Calculated properties

The point defect Zr_Bi in trigonal Cs3Bi2Br9 (cesium bismuth bromide) in No. 164 (under the most favorable growth conditions for the defect) was studied in r2SCAN+rVV10 with HSE06 band edges (remark: further charges may be stable), where its formation energy ΔEf with the Fermi level at the center of the bandgap equals 0.51 eV.
A (221) slab of L12 Ni3Ge was studied in r²SCAN, where its surface energy γ equals 2.0 J/m².
Within HSE06, the B_Al-B_Al associate in AlN (aluminum nitride) (remark: some electrons of B_Al–B_Al(-2) may be the host's own) is found to have a (0/2−) charge transition level above the VBM of 5.13 eV and a (0/2−) charge transition level below the CBM of 0.47 eV.
Within HSE06, the (101) surface of FrAlGe in P4/nmm (7.9 Å film) is found to have a near-Fermi-level density of states (DOS, window half-width ≈ 0.2 eV) of 0.075 states/eV per atom.
tetragonal Y5Ru3 in No. 140 was studied in r²SCAN, where its unscreened free-electron (Drude) plasma energy equals 2.21 eV, its lowest principal unscreened plasma frequency equals 1.86 eV, its lowest plasmon frequency equals 10.49 eV, its solar absorptance αs (opaque) equals 41 %, its daylight transmittance of a 10 nm film equals 19 % and its spectral width of the indefinite-permittivity range equals 0.00 eV.
Within r2SCAN+rVV10, triclinic C15H17N3O4 in No. 2 is found to have a calculated smallest direct band-gap energy Eg,dir of 2.79 eV.
rhombohedral Bi2Sb2Te3 in No. 166 was studied in r2SCAN+rVV10, where its n(Bi 6s) per atom summed over filled states equals 1.9, its band center ε_6s − EF of occupied Bi states equals -10.75 eV, its n(Bi 6p) per atom summed over filled states equals 3.1, its band center ε_6p − EF of occupied Bi states equals -2.52 eV, its n(Sb 5s) per atom summed over filled states equals 1.9 and its band center ε_5s − EF of occupied Sb states equals -9.42 eV.
Within r²SCAN, trigonal Sc2Au3Zn in No. 164 is found to have a real permittivity ε′ at 633 nm of -6.3 and a dielectric loss factor ε″ at 633 nm wavelength of 8.9.
olivine Mn2GeS4 (T = 300 K) was studied in r²SCAN, where its lattice thermal conductivity along the a axis equals 1.6 W/mK, its lattice contribution to the b-axis thermal conductivity equals 2.4 W/mK and its c-axis lattice thermal conductivity equals 3.2 W/mK.
Within r²SCAN, SrNb2V2O11 in Cm (remark: has imaginary modes; without LO-TO splitting) is found to have a highest optical phonon frequency at Γ of 1011 cm^-1.
Within PBEsol, rhombohedral ordered ZnSn0.5Si0.5O3 in No. 146 ((11-20) plane strained biaxially by +3.6%, remaining dimensions unchanged) is found to have an elastic strain energy of 34.80 meV/atom and an average in-plane stress (tensile positive) of 14.40 GPa.
MgZrZn4 in P6/mmm was studied in r²SCAN, where its average interband contribution to Im(ε) in the 800–2500 nm range equals 14.
Within r²SCAN, FePd9Sb2 in P4/mmm is found to have a resistivity × MFP, worst axis of 27.8 ×10⁻¹⁶ Ω m² and a spin polarization P of the electric current of -11 %.
trigonal RaCa2MgSi2O8 in No. 147 was studied in r2SCAN+SOC, where its SOC-induced valence-band spin splitting equals 0.00 meV, its valence-band spin-splitting coefficient α equals 0.00 eV Å, its energy separation of the spin-split conduction bands equals 0.00 meV and its SOC-induced spin-splitting parameter α (conduction band) equals 0.00 eV Å.
β-Ga2O3(100) with a TiTe overlayer was studied in r²SCAN, where its interface energy E_int equals -3.70 J/m².
A (010) slab of triclinic SrMg8Zn15S24 in No. 1 was studied in r²SCAN, where its surface energy γ equals 0.4 J/m².
Within HSE06, monoclinic Ba2CuMo2F14 in No. 15 is found to have a calculated bandgap energy of 2.6 eV.
Within r²SCAN, monoclinic Ca2Ni2Sn in No. 15 is found to have a λ_dip (reflectance) of 420 nm and a reflectivity at the dip of 45 %.
trigonal Pb2SnSTe2 in No. 156 was studied in r2SCAN+rVV10+SOC, where its volume per atom equals 31 Å^3/atom.
hexagonal YbMg2Cu9 in No. 194 was studied in r²SCAN, where its calculated bandgap energy equals 0.0 eV.
cubic TiMnNiGa in No. 216 was studied in r²SCAN, where its 3d-projected local density of states at the Fermi level per eV per titanium atom equals 1.39, its 3d-projected local density of states at the Fermi level per eV per manganese atom equals 1.61, its 3d-projected local density of states at the Fermi level per eV per nickel atom equals 0.67, its 4s-projected local density of states at the Fermi level per eV per gallium atom equals 0.039 and its 4p-projected local density of states at the Fermi level per eV per gallium atom equals 0.21.
Within r²SCAN, hexagonal Mg15Bi in No. 187 is found to have a 6s-projected local density of states at the Fermi level per eV per bismuth atom of 0.010 and a 6p-projected local density of states at the Fermi level per eV per bismuth atom of 0.41.
Within r²SCAN, tetragonal Fe2RhPd in No. 123 is found to have an average Bader volume of Fe of 10.7 Å³, an average Bader volume of Rh of 16.7 Å³ and an average Bader volume of Pd of 16.4 Å³.
A sheet of La2SeF2Cl2 in R-3m (1 layer) was studied in HSE06+D3, where its surface electron affinity equals 3.6 eV.
Within r2SCAN+rVV10, monoclinic Tl2Sn2S5 in No. 15 is found to have a C11 of 51.6 GPa, a C12 of 25.0 GPa, a C13 of 30.9 GPa, a C22 of 39.5 GPa, a C23 of 27.4 GPa and a C33 of 68.3 GPa.
monoclinic Cu2ZrTe2Se in No. 12 was studied in r²SCAN, where its E_f equals -0.7 eV per atom.
ordered Hf0.5Zr0.5O2 in No. 2 was studied in HSE06, where its calculated smallest direct band-gap energy Eg,dir equals 5.47 eV.
hexagonal LaTi3O6 in No. 193 was studied in r2SCAN+U, where its calculated smallest direct band-gap energy Eg,dir equals 1.02 eV.
ScZr3C in Pm-3m was studied in MACE-MPA-0 (machine-learned potential), where its lowest ω_opt(Γ) (< 0 if imaginary) equals 115.7 cm^-1.
monoclinic IrPtB in No. 11 was studied in r²SCAN, where its electronic DOS at the Fermi energy equals 0.35 per eV per atom.
Within r²SCAN, tetragonal Sr2LaCu3O6 in No. 123 is found to have an E above hull of 34 meV/atom, an energy of cohesion of 5.12 eV per atom and a D_calc of 5.80 g cm⁻³.
Within r²SCAN, Hf2ZnAl3 in P63/mmc is found to have an imaginary dielectric function ε2 (interband only) at 3 eV of 19 and an imaginary dielectric function ε2 (interband only) at 5 eV of 11.